DFT results

- ordered CuIn0.5Ga0.5S2 [I-42m], 6 GPa: DFT (PBEsol) mean atomic volume 18.3 A^3/atom
- Hf2Ge [I4/mcm], +4.5% shear strain between [001] and [110]: PET-OMAD-S (machine-learned potential) lowest q = 0 optical phonon frequency ν_opt (minus sign if imaginary) 81.36 cm-1
- Eu2CN2Cl2 [C2/m]: r2SCAN meta-GGA rms vibrational amplitude of N in the a direction at 298 K 0.098 angstrom, b-axis RMS displacement of N at 298 K 0.114 angstrom, rms thermal displacement of N atoms parallel to c at 298 K 0.120 angstrom, rms vibrational amplitude of Cl in the a direction at 298 K 0.110 angstrom, b-axis RMS displacement of Cl at 298 K 0.131 angstrom, rms thermal displacement of Cl atoms parallel to c at 298 K 0.120 angstrom
- CaAl2S4 (calcium thioaluminate) [Cccm]: MN15-L electron effective mass m* 0.69 m_e